Simulation summary

DFT (PBEsol) gives ordered Rb$_{0.25}$Na$_{0.75}$F [Pm$\bar{3}$m, #221] a unit-cell volume (8 atoms) of 127.4 Å³.

DFT (LDA) gives Mg$_2$Cs$_2$AsSb [P4mm, #99] a unit-cell volume of 186.7 Å³ and a number of atoms in the cell of 6.

DFT (r2SCAN) predicts that LaSO [Cmce, #64] has a unit-cell volume (Z = 8) of 467.9 Å³.

r2SCAN+rVV10 predicts that NiFrH [Cmcm, #63] has a unit-cell volume (Z = 4) of 281.5 Å³.